Simulation summary

With PBE, we obtain for Tb3Co6Sn5 (space group Immm) a volume of the unit cell (28 atoms) of 518.3 Å³ and a volume per atom of 18.51 Å³.

With r2SCAN+rVV10, we obtain for Cu3VP2 (space group Pmc2_1) a volume of the conventional unit cell of 314.6 Å³, a number of atoms in the cell of 24 and a volume per atom of 13.11 Å³.

Calculations on Ti2CaPbO6 (space group P4/mmm) with PET-OMat-S+D3(BJ) (machine-learned potential) yield a cell volume V of 118.9 Å³ and a number of formula units Z of 1.

With HSE12s, we obtain for CuAl3Co6W2 (space group I4mm) a unit-cell volume of 275.4 Å³ and a number of atoms in the cell of 24.